Calculated properties

1. WMoB (Fmmm, orthorhombic): r2SCAN W 5d orbital occupancy per atom 4.8, W 5d-band center vs. E_F (occupied states) -3.42 eV, Mo 4d orbital occupancy per atom 5.1, Mo 4d-band center vs. E_F (occupied states) -3.29 eV, B 2p orbital occupancy per atom 2.5, B 2p-band center vs. E_F (occupied states) -4.52 eV
2. Mg4Te3S (Pmn21, orthorhombic): r2SCAN+rVV10 electron DOS mass m_de 0.22 m₀, effective density of states for electrons at T = 300 K 2.7e+18 per cm³, energy distance from the lowest conduction band to the next 0.45 eV, hole effective mass 1.2 m₀, density of states effective mass of holes 2.6 m₀, effective DOS N_v (T = 300 K) 1e+20 per cm³
3. BaMgHgSb2 (P3m1): HSE06+D3 (remark: without spin-orbit coupling) theoretical E_g 0.15 eV
4. a-Si–B–Al–O (23 at.% Si, 6.4 at.% B, 6 at.% Al and 64.6 at.% O): r2SCAN with HSE06's shift (remark: a learned potential made the glass) theoretical optical band gap E_g from the Tauc plot 7.24 eV, n at 633 nm 1.479
5. Sr2LaCu9 (R-3m): r2SCAN bare Drude plasma energy 3.45 eV, smallest principal Drude plasma energy ħω_p 3.36 eV, lowest plasmon energy ħω_pl 10.76 eV, plasmonic figure of merit −ε′/ε″ at 633 nm 0.60, opaque-surface solar absorptance α_sol 34 %, visible light transmittance of a 10 nm film 35 %
6. SnGeSi3 (C2/m, monoclinic): GFN1-xTB (tight binding) VRH shear modulus G 33.99 GPa, Hill Young's modulus E_H 88.81 GPa, Poisson's ratio (Hill) 0.307, Vickers hardness predicted by an empirical model 5.132 GPa, longitudinal wave velocity of the polycrystalline aggregate 5.674 km/s, aggregate shear-wave velocity V_S 2.997 km/s
7. cubic sodium antimonide (Fm-3m, cubic): r2SCAN+rVV10 and r2SCAN Frohlich coupling strength for holes 2.16, hole polaron binding energy 40 meV, effective mass of the hole polaron 1.5 m₀, average energy of the polar longitudinal-optic modes 18 meV
8. Rb3BAsP (Cc): r2SCAN+rVV10 E_f -0.52 eV atom⁻¹
9. Pt2Si (P-62m): r2SCAN Drude plasma energy ħΩ_p 3.95 eV, root mean square (RMS) electron velocity on the Fermi surface 6.98 ×10⁵ m/s, bulk resistivity × electron mean free path 22.5 ×10⁻¹⁶ Ω m², plasma frequency along the direction where it is lowest 3.62 eV, maximum plasma frequency 4.54 eV, ρ_0λ along the best axis 16.7 ×10⁻¹⁶ Ω m²
10. C11H14N4O7 (P-1): r2SCAN+rVV10 shifted to the HSE06 gap energy at which direct absorption first reaches 1 per micrometre 2.89 eV, theoretical onset–gap separation (E_onset − E_gap) 0.09 eV, energy at which direct absorption first reaches 10 per micrometre 3.00 eV, direct-transition absorption coefficient α(589 nm) 0.00 per μm, limiting efficiency of a 0.5-micrometre-thick solar cell based on the direct absorption spectrum 5.7 %
11. Pd9CuBi2 (P4/mmm, tetragonal): r2SCAN 450 nm reflectance 64 %, 550 nm reflectance 66 %, 633 nm reflectance 66 %, 650 nm reflectance 66 %
12. Li3PS3 (R3m, rhombohedral): HSE06 atomic volume 18.2 A^3/atom